r²SCAN+rVV10 with HSE06 band edges run on hexagonal BN(0001) grown on monoclinic Ga4GeO8(20-1) finished: valence band offset ΔE_v (positive if lower in Ga4GeO8) = 3.45 eV, conduction band offset ΔE_c (positive if lower in Ga4GeO8) = 4.72 eV
r²SCAN+rVV10 with HSE06 band edges run on cubic CuI(110) grown on cubic Si(110), fit 2 finished: valence band offset ΔE_v (positive if lower in Si) = -0.205 eV, conduction band offset ΔE_c (positive if lower in Si) = 1.24 eV
HSE06 run on cubic GaSb(110) grown on tetragonal CuInTe2(110) finished: valence band offset ΔE_v (positive if lower in CuInTe2) = 0.31 eV
r²SCAN+rVV10 with HSE06 band edges run on R-3m YOF(0001) on P-31m CaSb2O6(11-20) finished: valence band offset ΔE_v (positive if lower in CaSb2O6) = 0.638 eV, conduction band offset ΔE_c (positive if lower in CaSb2O6) = 2.49 eV
r²SCAN+rVV10 with HSE06 band edges run on trigonal MgO2H2(0001) grown on hexagonal MoS2(0001) finished: valence band offset ΔE_v (positive if lower in MoS2) = -0.272 eV, conduction band offset ΔE_c (positive if lower in MoS2) = 4.83 eV
r²SCAN+rVV10 with HSE06 band edges run on P4/nmm AgLaOS(102) on Fm-3m Mg2Sn(111) finished: valence band offset ΔE_v (positive if lower in Mg2Sn) = -2.30 eV, conduction band offset ΔE_c (positive if lower in Mg2Sn) = 0.05 eV
r²SCAN+rVV10 with HSE06 band edges run on orthorhombic PtO2(010) grown on hexagonal MoTe2(0001) finished: valence band offset ΔE_v (positive if lower in MoTe2) = -1.04 eV, conduction band offset ΔE_c (positive if lower in MoTe2) = -0.133 eV
r²SCAN+rVV10 with HSE06 band edges run on rhombohedral AgInO2(01-12) grown on tetragonal HgCdTe2(001) [zincblende (100)] finished: valence band offset ΔE_v (positive if lower in HgCdTe2) = -1.11 eV, conduction band offset ΔE_c (positive if lower in HgCdTe2) = 0.0742 eV
r²SCAN+rVV10 with HSE06 band edges run on tetragonal Ba2CaWO6(112) grown on cubic Cu2O(110), fit 2 finished: valence band offset ΔE_v (positive if lower in Cu2O) = -2.68 eV, conduction band offset ΔE_c (positive if lower in Cu2O) = -0.385 eV
r²SCAN+rVV10 with HSE06 band edges run on hexagonal WSe2(0001) grown on orthorhombic RuSb2(010) finished: valence band offset ΔE_v (positive if lower in RuSb2) = 0.162 eV, conduction band offset ΔE_c (positive if lower in RuSb2) = 1.06 eV
r²SCAN+rVV10 with HSE06 band edges run on Pmc21 AlGaN2(010) [wurtzite (10-10)] on Ia-3 Sc2O3(100) finished: valence band offset ΔE_v (positive if lower in Sc2O3) = 1.03 eV, conduction band offset ΔE_c (positive if lower in Sc2O3) = -0.26 eV
r²SCAN+rVV10 with HSE06 band edges run on Fd-3m CoAl2O4(111) on R-3 MgTiO3(01-12) finished: valence band offset ΔE_v (positive if lower in MgTiO3) = 2.39 eV, conduction band offset ΔE_c (positive if lower in MgTiO3) = 2.21 eV